Bi<sub>2</sub>IrTe<sub>5</sub> (space group P-1, No. 2); r2SCAN+rVV10; density 7.94 g/cc; decomposition energy (negative if stable) 66 meV atom⁻¹; atomisation energy per atom 3.38 eV/atom
Rb<sub>2</sub>NiAs<sub>2</sub> (space group Cmcm, No. 63); r2SCAN+rVV10; electron density-of-states effective mass 1.4 m_e; effective conduction band density of states (300 K) 4.3e+19 per cm³; energy separation between the two lowest conduction bands 0.08 eV; effective mass of holes 2.1 m_e; m<sub>dh</sub>* 6.6 m_e; valence band effective density of states N<sub>v</sub> at 300 K 4.2e+20 per cm³
BiInTa<sub>2</sub>O<sub>8</sub> (space group P-1, No. 2), hole transport; HSE06+SOC (remark: The holes are so heavy that they may hop rather than move in bands, which the calculation assumes); thermoelectric power at 900 K and a carrier density of 1e+18 cm⁻³ 808 uV/K; thermoelectric power at 900 K and a carrier density of 1e+19 cm⁻³ 609 uV/K; thermoelectric power at 900 K and a carrier density of 1e+20 cm⁻³ 410 uV/K; thermoelectric power at 900 K and a carrier density of 1e+21 cm⁻³ 210 uV/K
AgMgF<sub>3</sub> (space group R-3c, No. 167); r2SCAN; E(VB) − E(VB−1) 0.00 eV
MgInAlTe<sub>4</sub> (space group I-4, No. 82); r2SCAN+rVV10; bulk-to-shear modulus ratio 1.85; longitudinal acoustic velocity 3.28 km/s; v<sub>t</sub> 1.84 km/s; average elastic wave velocity v<sub>m</sub> 2.04 km/s; characteristic Debye temperature Θ 189 K; minimum lattice thermal conductivity 0.37 W/(m·K)
Nb0.75Al0.25B2 (space group P6/mmm), random alloy; r2SCAN; formation enthalpy -0.6 eV/atom
CaFePN (001) (space group P4/nmm, No. 129), outermost layer CaN, subsurface P; r2SCAN; sphere-integrated magnetisation of the outermost iron atoms 1.52 μB
cubic CdSe(110) covered by rhombohedral KErTe<sub>2</sub>(10-14); r2SCAN+rVV10 with HSE06 band edges (remark: 4f levels left out); VBO (KErTe<sub>2</sub> − CdSe) 1.08 eV; CBO (KErTe<sub>2</sub> − CdSe) 1.33 eV
vertical YOI/MoSi<sub>2</sub>N<sub>4</sub> heterostructure of monolayers; r2SCAN+rVV10; binding energy between the layers 14.8 meV/Å^2; vertical distance between the layers 3.56 Å; interface dipole 0.0206 eV
bcc Cr(110)/hexagonal WSe<sub>2</sub>(0001) interface; r2SCAN+rVV10; minimum interfacial distance 2.47 Å; interface dipole 0.657 eV
PbCd4Se5 (space group Imm2), +3.6% shear strain between [100] and [010]; PET-MAD-S 1.6 (machine-learned potential); E<sub>strain</sub> 0.710 meV atom⁻¹; stress in shear 0.206 GPa
rock salt lead telluride (space group Fm-3m, No. 225), Pb-on-Te antisite, in the growth limit that most favours this defect; r2SCAN+rVV10 with HSE06 band edges; defect formation energy of the +4 charge state for E<sub>F</sub> at the valence band edge -0.14 eV; defect formation energy of the +3 charge state for E<sub>F</sub> at the valence band edge 0.51 eV; defect formation energy of the +1 charge state for E<sub>F</sub> at the valence band edge 1.00 eV; defect formation energy of the 0 charge state for E<sub>F</sub> at the valence band edge 1.49 eV; defect formation energy of the -1 charge state for E<sub>F</sub> at the valence band edge 1.95 eV; defect formation energy of the -2 charge state for E<sub>F</sub> at the valence band edge 2.43 eV